Calculated properties

Compound & Space group & Case & Method & Remark & Result \\
\hline
Rb2SeCl6 & Fm-3m & W substituting for Se, 1 in 4 & r2SCAN+D3(BJ) & - & net spin magnetization integrated over the cell 2 Bohr magnetons; largest single-site spin moment (m$_{max}$) 1.385 Bohr magnetons \\
1T-hafnium disulfide & P$\bar{3}$m1 & point defect Ru$_{\mathrm{Hf}}$, 1 out of 9 & rVV10 & - & net spin magnetization integrated over the cell 2 Bohr magnetons; largest single-site spin moment (m$_{max}$) 1.179 Bohr magnetons \\
F$_6$Rb$_2$Rh & P$\bar{3}$m1 & point defect Sr$_{\mathrm{Rb}}$, 1 out of 6 & r2SCAN+D3(BJ) & - & net spin magnetization integrated over the cell 2 Bohr magnetons; largest single-site spin moment (m$_{max}$) 0.428 Bohr magnetons \\
double perovskite GdO$_6$RuSr$_2$ & - & neutral point defect Gd$_{\mathrm{Sr}}$, 40-atom host supercell & r2SCAN meta-GGA & not the ground state & net spin magnetization integrated over the cell 46 Bohr magnetons; largest single-site spin moment (m$_{max}$) 6.771 Bohr magnetons \\
AlF$_6$Ir & R$\bar{3}$ & neutral point defect Va$_{\mathrm{F}}$, 32-atom host supercell & DFT-LDA & - & net spin magnetization integrated over the cell 1 Bohr magnetons; largest single-site spin moment (m$_{max}$) 0.795 Bohr magnetons \\
Ba2BiTaO6 & C2/m & H substituting for O (4-fold site), 1 in 18 & r2SCAN+D3(BJ) & - & net spin magnetization integrated over the cell 1 Bohr magnetons; largest single-site spin moment (m$_{max}$) 0.178 Bohr magnetons \\
O$_7$P$_2$V & C2/c & point defect Fe$_{\mathrm{V}}$, 1 out of 4 & r2SCAN meta-GGA & - & net spin magnetization integrated over the cell 7 Bohr magnetons; largest single-site spin moment (m$_{max}$) 3.859 Bohr magnetons \\
Mn$_2$NiO$_8$ & - & point defect Ru$_{\mathrm{Mn}}$ in a sheet, 1 out of 6 & PBEsol+U & - & net spin magnetization integrated over the cell 7 Bohr magnetons; largest single-site spin moment (m$_{max}$) 1.567 Bohr magnetons \\
calcium molybdate & C2/m & point defect Bi$_{\mathrm{Ca}}$ (site 1 of 2), 1 out of 4 & DFT (PBEsol) & - & net spin magnetization integrated over the cell 1 Bohr magnetons; largest single-site spin moment (m$_{max}$) 0.170 Bohr magnetons \\
Ag$_2$K$_2$Se$_4$Ti & C222 & neutral point defect Va$_{\mathrm{Ti}}$, 36-atom host supercell & DFT-LDA & doubtful: the moment doesn't fit the electron count, so bands are partly filled on this k-mesh & net spin magnetization integrated over the cell 2.733 Bohr magnetons; largest single-site spin moment (m$_{max}$) 0.513 Bohr magnetons \\
rhombohedral lithium niobate & R3c & point defect Lu$_{\mathrm{Nb}}$, 1 out of 8 & DFT (PBEsol) & doubtful: the cell isn't fully relaxed & net spin magnetization integrated over the cell 2 Bohr magnetons; largest single-site spin moment (m$_{max}$) 0.439 Bohr magnetons \\
Cs$_2$LaLuS$_4$ & P$\bar{3}$m1 & point defect Hf$_{\mathrm{La}}$, 1 out of 4 & r2SCAN meta-GGA & doubtful & net spin magnetization integrated over the cell 0.333 Bohr magnetons; largest single-site spin moment (m$_{max}$) 0.063 Bohr magnetons \\
F$_3$HNa$_4$ & Pm$\bar{3}$m & point defect Ca$_{\mathrm{Na}}$ (next to 4 F and 2 H), 1 out of 16 & r2SCAN+D3(BJ)-ATM & doubtful & net spin magnetization integrated over the cell 0.001 Bohr magnetons; largest single-site spin moment (m$_{max}$) 0.000 Bohr magnetons \\
two-layer pseudowollastonite (calcium metasilicate) & - & point defect In$_{\mathrm{Si}}$ (site 1 of 2), 1 out of 6 & r2SCAN+D4 & - & net spin magnetization integrated over the cell 1 Bohr magnetons; largest single-site spin moment (m$_{max}$) 0.244 Bohr magnetons \\
Na2CdSnS4 & I-4 & Sr substituting for Na (site 2 of 2), 1 in 8 & r2SCAN meta-GGA & doubtful & net spin magnetization integrated over the cell 0.444 Bohr magnetons; largest single-site spin moment (m$_{max}$) 0.042 Bohr magnetons \\
HfO$_8$SiTi$_2$ & P2 & point defect N$_{\mathrm{O}}$ (next to 1 Si), 1 out of 16 & DFT-LDA & - & net spin magnetization integrated over the cell 1 Bohr magnetons; largest single-site spin moment (m$_{max}$) 0.767 Bohr magnetons \\
LaYCu2O4 & P-3m1 & F substituting for O (site 2 of 2), 1 in 16 & DFT (PBEsol) & doubtful & net spin magnetization integrated over the cell 0.458 Bohr magnetons; largest single-site spin moment (m$_{max}$) 0.055 Bohr magnetons \\
columbite-type tin dioxide & - & point defect Li$_{\mathrm{Sn}}$, 1 out of 16 & DFT (PBEsol) & - & net spin magnetization integrated over the cell 3 Bohr magnetons; largest single-site spin moment (m$_{max}$) 0.452 Bohr magnetons \\
zirconium trisulfide & - & point defect Cl$_{\mathrm{S}}$ (3-fold site) in a sheet, x_Cl = 4.17% & DFT (PBEsol) & doubtful & net spin magnetization integrated over the cell 0.333 Bohr magnetons; largest single-site spin moment (m$_{max}$) 0.123 Bohr magnetons \\
Br$_3$SbSr$_3$ & Pm$\bar{3}$m & neutral point defect Sb$_{\mathrm{Br}}$, 28-atom host supercell & r2SCAN+D3(BJ) & doubtful: the moment doesn't fit the electron count, so bands are partly filled on this k-mesh & net spin magnetization integrated over the cell 1.854 Bohr magnetons; largest single-site spin moment (m$_{max}$) 0.491 Bohr magnetons \\
InAl3P2As2 & P3m1 & neutral As vacancy (next to 3 Al and 1 In), 72-atom cell & AK13 & doubtful & net spin magnetization integrated over the cell 1.001 Bohr magnetons \\
Hf$_2$N$_2$Se & Immm & point defect Bi$_{\mathrm{Se}}$, 1 out of 5 & EV93 & - & net spin magnetization integrated over the cell 0.997 Bohr magnetons; largest single-site spin moment (m$_{max}$) 0.340 Bohr magnetons \\
Al$_2$Ru & I4/mmm & point defect Zr$_{\mathrm{Ru}}$, 1 out of 9 & PBEsol+SOC & doubtful: the moment doesn't fit the electron count, so bands are partly filled on this k-mesh & net spin magnetization integrated over the cell 0.740 Bohr magnetons; largest single-site spin moment (m$_{max}$) 0.250 Bohr magnetons; largest single-atom μ$_{orb}$ (magnitude) 0.008 Bohr magnetons \\
double perovskite Ba$_2$O$_6$OsY & - & point defect Zr$_{\mathrm{Y}}$, 1 out of 4 & r2SCAN meta-GGA & not the ground state & net spin magnetization integrated over the cell 11 Bohr magnetons \\
4H-zinc sulfide & P6$_3$mc & point defect Bi$_{\mathrm{S}}$ (site 2 of 2), 1 out of 16 & r2SCAN meta-GGA & doubtful: the moment doesn't fit the electron count, so bands are partly filled on this k-mesh & net spin magnetization integrated over the cell 0.778 Bohr magnetons; largest single-site spin moment (m$_{max}$) 0.195 Bohr magnetons \\
CeHSe & P6$_3$/mmc & point defect I$_{\mathrm{Se}}$, 1 out of 8 & PBEsol+SOC & - & net spin magnetization integrated over the cell 8.207 Bohr magnetons; largest single-site spin moment (m$_{max}$) 0.902 Bohr magnetons; largest single-atom μ$_{orb}$ (magnitude) 0.822 Bohr magnetons \\
CuGaCr4S8 & F-43m & neutral Cr interstitial, 28-atom cell & r2SCAN+rVV10 & not the ground state; doubtful: the moment doesn't fit the electron count, so bands are partly filled on this k-mesh & net spin magnetization integrated over the cell 28.61 Bohr magnetons; largest single-site spin moment (m$_{max}$) 3.563 Bohr magnetons \\